Simulation summary

Task: estimate the r2SCAN+rVV10 result for a-In2O3–Ga2O3–ZnO–SnO2 (62.4 mol% In2O3, 8.5 mol% Ga2O3, 15.4 mol% ZnO, 13.7 mol% SnO2) (remark: a learned potential made the glass).
Answer: density 6.709 g/cm³, Young's modulus 111.094 GPa, mean coordination of the cations 5.506, mean bond length 2.121 Å and formation energy -1.793 eV/atom

Q: What does r²SCAN give for NaAg2Te2 [P-3m1]?
A: The width of the clear window above the lowest plasmon is 0.00 eV, the width of the hyperbolic range of photon energy is 0.11 eV, the chroma C* is 20, the lightness L* is 39, the redness a* is 5 and the yellowness b* is -19.

Task: estimate the HSE result for Ca4MgSe5 [R-3m].
Answer: computed band gap 3.00 eV

Task: estimate the HSE result for monoclinic C13H9BF2N2S [#9].
Answer: computed least direct gap 2.31 eV and computed band gap with spin-orbit coupling 2.31 eV

Q: What does r2SCAN+rVV10 shifted to the HSE06 gap give for rhombohedral GeI2La2 [#166]?
A: The refractive index at 589 nm (across c) is 2.55 and the refractive index at 589 nm (along c) is 3.05.

Task: estimate the r²SCAN result for cubic CoH6NaRb2 [#225].
Answer: highest NQR line (H) 0.052 MHz

Task: estimate the r2SCAN+rVV10 result for the LaLuO3(100)/Au(110) interface (remark: this method missed its lab check).
Answer: electronic permittivity of the film along the normal 4.44

Task: estimate the r²SCAN result for La6Ge2N [P21/c].
Answer: formation energy -0.83 eV per atom

Q: What does PBEsol+DMFT give for the neutral Al vacancy (site 1 of 2) in tetragonal Al4Co5Mn [#123] (40-site supercell)?
A: The largest lasting moment of a d shell in the paramagnet is 3.449 μB and the largest instantaneous moment of a d shell is 3.635 μB.

Task: estimate the r²SCAN result for tetragonal NaNdO2 [#141] (absolute temperature 600 K).
Answer: lattice thermal conductivity (a) 2.9 W/(m K), lattice thermal conductivity (b) 2.9 W/(m K) and lattice thermal conductivity (c) 2.6 W/(m K)

Q: What does r²SCAN give for rhombohedral Mg4Ni5Sn6 [#160]?
A: The mean Bader charge (Mg) is 1.57 e, the mean Bader charge (Ni) is -1.05 e and the mean Bader charge (Sn) is -0.17 e.

Task: estimate the r²SCAN result for LuAlGeO5 [Pbam] (temperature: 300).
Answer: lattice thermal conductivity along c at 300 K by the Boltzmann equation in r2SCAN 8.52 W/(m K)

Task: estimate the r²SCAN result for orthorhombic Al4PtRuY2 [#38].
Answer: bulk modulus 96 GPa

Q: What does r²SCAN give for orthorhombic Ag3PO4 (silver orthophosphate) [#31]?
A: The mean Bader basin volume (Ag) is 18.3 Å³, the mean Bader basin volume (P) is 2.9 Å³ and the mean Bader basin volume (O) is 13.2 Å³.

Task: estimate the r2SCAN+U+rVV10 result for monoclinic Br8Co2CsY [#12].
Answer: electron density of states mass 19 m_e, effective density of conduction states at 300 K 2.1e+21 per cm³, distance to the next conduction band of its spin 0.21 eV, hole mass 8.2 m_e, hole density of states mass 10 m_e and effective density of valence states at 300 K 8.5e+20 per cm³

Task: estimate the GGA-PBEsol result for Ti4HfC4 [I4/m].
Answer: formation energy -0.89 eV per atom